Computed values

1. K2Po(OH)6 [R-3]: r²SCAN first-neighbor distance r(O–H) 0.98 Å, first-neighbor distance r(Po–O) 2.26 Å, first-neighbor distance r(K–O) 2.81 Å
2. RbZn3(CO3)4 [R32]: r²SCAN resistivity–mean free path product along the worst axis 99.5 ×10⁻¹⁶ Ω m², spin polarization of the current -100 %
3. Ca2Pt5Ga4 [Fmmm]: r²SCAN volume-specific absorption cross-section σ_abs/V of a small sphere in H₂O (400–700 nm) 21 μm²/μm³, volume-specific absorption cross-section σ_abs/V of a small sphere in H₂O (700–1350 nm) 4.4 μm²/μm³
4. KSc2F7 [Cmmm]: r²SCAN B0 82 GPa
5. V3O4F2 [P-1]: HSE06 maximum absolute site-projected moment within V spheres 1.55 μ_B
6. Mg2In3Ga4 [C2/c]: r²SCAN avg. Bader charge (Mg) 1.49 e, avg. Bader charge (In) -0.35 e, avg. Bader charge (Ga) -0.48 e
7. Ti3Co2Cu2Sb4(110) surface [P-4m2], spin-paired calculation: r²SCAN vacuum work function 4.03 eV
8. BaCaAuAs [F-43m]: PBEsol (remark: doubtful) direction-averaged optical dielectric constant 26.78, n∞ (orientational average) 5.175
9. Zr3FeC [Cmcm]: r²SCAN formation energy -0.39 eV atom⁻¹
10. BaTeF6 [Fm-3m]: HSE06 calculated direct gap Eg,dir 5.670 eV
11. Ag2MgCoF6 [P21/c]: r2SCAN+U formation energy -2.34 eV atom⁻¹
12. CdSnO3 [P21/m]: PBEsol (remark: doubtful) static relative permittivity 10.4
13. AlVO4 [C2221]: r²SCAN electron effective mass for density of states calculations 7.1 m_e, NC (300 K) 4.7e+20 cm⁻³, ΔE to next CB 0.00 eV, hole eff. mass 2.1 m_e, mdh* 12 m_e, valence band effective density of states Nv at 300 K 9.8e+20 cm⁻³
14. Pb (111) on top of cubic perovskite-structured SrVO3 (110): r2SCAN+rVV10 work of interfacial separation per unit area 0.51 J/m², work of adhesion (limited to the metal's work of cohesion) 0.51 J/m², Young–Dupré contact angle 85 deg, interface distance d_int 2.43 Å
15. SrAg [Pnma]: r²SCAN plasma frequency 3.5 eV, vF,rms 0.52 ×10⁶ m/s, ω_log 8.5 meV, α²F(ω)/ω-weighted RMS phonon energy 9.9 meV, product λ⟨ω²⟩ of electron-phonon coupling strength and mean-square phonon energy 20 meV², median phonon energy weighted by α²F(ω)/ω 9.3 meV
16. ScTiTaO6 [P42nm], holes: r2SCAN + spin-orbit coupling peak thermoelectric power factor per relaxation time at 300 K 6.1 ×10¹⁰ W/(m K² s), peak thermoelectric power factor per relaxation time at 600 K 16 ×10¹⁰ W/(m K² s), peak thermoelectric power factor per relaxation time at 900 K 27 ×10¹⁰ W/(m K² s)
17. K2NaDyF6 [I4/m]: r²SCAN (remark: 4f levels left out) calculated energy gap 7.55 eV
18. Ag3TaS4(010) surface [Pmn21]: r2SCAN+rVV10 surface energy σ 0.27 J/m²
19. RbYPuBr6 [P-31c]: r2SCAN+rVV10 shifted to the HSE06 gap ordinary refractive index at 589 nm 1.31, refractive index nc at 589 nm 1.78
20. Sr2SCl2 [R-3m], fixed Sr2SBr2 cell: LDA calculated energy gap 3.70 eV
21. Sr3Co2CmO8 [Cm]: r2SCAN+U average volume of strontium atoms by Bader partitioning 15.6 Å³, average volume of cobalt atoms by Bader partitioning 7.0 Å³, mean Bader volume per curium atom 17.3 Å³, average volume of oxygen atoms by Bader partitioning 12.5 Å³
22. SrMg2Pd2 [I4/mmm]: r²SCAN C11 84.7 GPa, C12 40.6 GPa, C13 50.2 GPa, C33 94.9 GPa, C44 25.9 GPa, C66 30.3 GPa
23. NaCl-type TbP: r²SCAN interband part of Im ε(ω) at a photon energy of 3 eV 8.7, interband part of Im ε(ω) at a photon energy of 5 eV 8.6
24. CsSi(P2O7)F [P21], holes: r2SCAN + spin-orbit coupling (remark: The holes are so heavy that they may hop rather than move in bands, which the calculation assumes) absolute Seebeck coefficient S(T = 300 K) at doping level N = 1e+18 cm⁻³ 750 uV/K, absolute Seebeck coefficient S(T = 300 K) at doping level N = 1e+19 cm⁻³ 552 uV/K, absolute Seebeck coefficient S(T = 300 K) at doping level N = 1e+20 cm⁻³ 354 uV/K, absolute Seebeck coefficient S(T = 300 K) at doping level N = 1e+21 cm⁻³ 158 uV/K
25. MoCl5 [P-1]: r2SCAN+U+rVV10 valence band effective density of states Nv at 300 K 1.5e+20 cm⁻³, spacing between the uppermost valence band and the next one of like spin 0.22 eV, energy offset to the valence-band maximum of the other spin channel 0.83 eV
26. Er2TeS2(103) surface [Immm]: r2SCAN+rVV10 surface energy σ 0.67 J/m²
27. TaVFe4 [F-43m]: r²SCAN density of states at the Fermi level with spin-orbit coupling 0.91 per eV per atom, spin-orbit-corrected cohesive energy E_coh 5.11 eV atom⁻¹
28. CaCoIrB2 [I-4m2]: r²SCAN unscreened Drude plasma energy 1.93 eV, lowest principal unscreened plasma frequency 1.47 eV, lowest plasmon energy ħω_pl 16.96 eV, solar absorptance of an opaque sample 53 %, luminous transmittance of a 10 nm thick film 40 %, spectral extent of optical hyperbolicity 0.00 eV
29. Ag7Cu [Fm-3m]: WC (remark: doubtful: it includes the strain energy of another functional's geometry) formation energy 0.04 eV atom⁻¹
30. ScOF [Pmmn]: r2SCAN+rVV10 conduction-band effective mass 2.20 m_e
31. Sc2Pd4GaSi [Amm2]: r²SCAN plasma energy ħω_p 3.43 eV, rms Fermi velocity ⟨v_F²⟩^(1/2) 4.71 ×10⁵ m/s, product of resistivity and mean free path 21.0 ×10⁻¹⁶ Ω m², lowest free-carrier plasma energy 2.39 eV, maximum Drude plasma frequency 4.61 eV, resistivity–mean free path product along the best axis 12.2 ×10⁻¹⁶ Ω m²
32. CaGe(BO3)2 [R-3], lanthanum replacing calcium (La(Ca)), under the most favorable growth conditions for the defect: r2SCAN with HSE06 band edges formation energy E_f of the defect with charge +1 for a Fermi level at the top of the valence band -2.88 eV, formation energy E_f of the defect with charge -1 for a Fermi level at the top of the valence band 7.59 eV